Calculated properties

Pr2Rh3Si (R-3m) by r2SCAN → shear modulus 45.3 GPa, Young's modulus 123 GPa, Poisson ratio 0.36, density 9.33 g/cm³, hydrostatic bulk modulus 141 GPa, universal anisotropy index 2.4
V2Ni5Pt2 (P-1) by r2SCAN → volume 12.1 Å³ per atom
Pb3Zn3(TeO6)(PO4)2 (P321) by r2SCAN → energy above hull 0.0 meV/atom, cohesive energy 4.51 eV/atom, density 6.44 g/cm³, formation energy with spin-orbit coupling -1.785 eV/atom; vs expt.: density = 6.469 g/cm³ (trigonal, X-ray density, X-ray diffraction)
Co2Pt2CuAl (P4mm) by PBEsol → lowest optical phonon at the zone centre (negative if imaginary) 80.56 cm⁻¹
BaAu2HfSe3S (P1) by PBEsol → lowest optical phonon at the zone centre (negative if imaginary) 28.26 cm⁻¹, mean electronic relative permittivity 8.346, long-wavelength refractive index (mean over directions) 2.889
non-crystalline C72Si21H7 (1.979 g/cm3) by r2SCAN+rVV10 (remark: a learned potential made the glass) → Cahill-Pohl minimum thermal conductivity at 300 K 1.5 W/(m K), Cahill-Pohl minimum thermal conductivity at high temperature 2.1 W/(m K), longitudinal speed of sound 9.38 km/s, transverse speed of sound 5.42 km/s
Ba2Al3InSe4Te4 (Pm) by r2SCAN+D3(BJ)-ATM → hole mass (harmonic mean over directions) 0.691 m_e, energy of mixing from BaAl2Se2Te2 and BaIn2Se2Te2 in the Cccm structure 6.054 meV/atom
MgPd2In6 (C2/m) by r2SCAN → absorption of a small sphere in water (400 to 700 nm) 12 μm²/μm³, absorption of a small sphere in water (700 to 1350 nm) 2.9 μm²/μm³
V4W3Mn (P4/mmm), (110) surface, 4.2 Å film by HSE06 → density of states within about 0.2 eV of the Fermi level 0.958 states/eV per atom
beta-B2O3, (010) facet by r2SCAN → surface energy 0.63 J/m²; vs expt.: B2O3 (phase not stated): mean surface energy = 0.096 J/m² (solid)
RaY2PdO5 (P4/mbm) by r2SCAN + SOC → valence spin splitting 0.00 meV, valence spin splitting coefficient α 0.00 eV Å, conduction spin splitting 0.00 meV, conduction spin splitting coefficient α 0.00 eV Å
Nb3Ru (P4/mmm) by PBEsol → density of states within about 0.2 eV of the Fermi level 0.547 states/eV per atom, mean Fermi velocity 5.546 10⁵ m/s, Drude plasma energy (mean over directions) 6.079 eV, Drude plasma energy (in the basal plane) 6.220 eV, Drude plasma energy (along c) 5.788 eV, resistivity times mean free path, ρλ (mean over directions) 9.398 10⁻¹⁶ Ω m²
SnO2 (P42/mnm), migration of the Ge interstitial, rutile, q = +4 by HSE06 → migration barrier (along [0 0 1]) 0.40 eV
BaPd2Si (R-3m) by PBEsol (remark: doubtful) → Drude plasma energy (along c) 2.081 eV
Fe5Zn2Ga (I4/mmm) by r2SCAN → interband ε2 (0.5 eV) 81, interband ε2 (0.75 eV) 76, interband ε2 (1 eV) 50, interband ε2 (1.25 eV) 29, interband ε2 (1.5 eV) 20, interband ε2 (2 eV) 19
ScTi2AlC (P4/mmm) by r2SCAN → elastic constant (C11) 317 GPa, elastic constant (C12) 73.4 GPa, elastic constant (C13) 44.4 GPa, elastic constant (C33) 302 GPa, elastic constant (C44) 91.5 GPa, elastic constant (C66) 107 GPa
K6Na3GaSb4 (P63/mmc), V_Ga by r2SCAN+rVV10 with HSE06 band edges (remark: further charges may be stable) → transition level above valence band (+2/+1) 0.14 eV, transition level below conduction band (+2/+1) 1.24 eV, transition level above valence band (+1/-1) 1.02 eV, transition level below conduction band (+1/-1) 0.36 eV
Ni4AlSi2 (P21/m) by r2SCAN → mean Bader basin volume (Ni) 12.9 Å³, mean Bader basin volume (Al) 5.8 Å³, mean Bader basin volume (Si) 11.4 Å³
MgFe2P2O8 (P1) by HSE06 → largest spin moment on one atom 3.421 μB
YNi4Ge2 (P42/mnm) by r2SCAN → width of hyperbolic range 0.00 eV, mean interband ε2 from 800 to 2500 nm 44
Au2InSn2 (P21/m) by r2SCAN → electrons per atom (filled shells, Sn 5s) 1.7, band centre from the Fermi level (filled shells, Sn 5s) -6.81 eV, electrons per atom (filled shells, Sn 5p) 2.4, band centre from the Fermi level (filled shells, Sn 5p) -3.40 eV
α-Zr2O(PO4)2 (C2/m), free holes by r2SCAN + SOC → Seebeck coefficient at 900 K (doping 1e+18 per cm³) 818 μV/K, Seebeck coefficient at 900 K (doping 1e+19 per cm³) 619 μV/K, Seebeck coefficient at 900 K (doping 1e+20 per cm³) 421 μV/K, Seebeck coefficient at 900 K (doping 1e+21 per cm³) 224 μV/K
BaAlSbS4 (P21/m), recoil-free γ-ray resonance absorption by antimony-121 by r2SCAN+rVV10 → isomer shift against InSb (Sb) -5.58 mm/s, quadrupole coupling (Sb) 9.44 mm/s, field gradient Vzz (Sb) -21.5 ×10²¹ V/m², field gradient's asymmetry (Sb) 0.32
amorphous Hf55Ti30Y15 oxide by r2SCAN+rVV10 (remark: a learned potential made the glass) → mean Born charge (Hf) 5.12 e, mean Born charge (O) -2.52 e, mean Born charge (Ti) 4.73 e, mean Born charge (Y) 4.01 e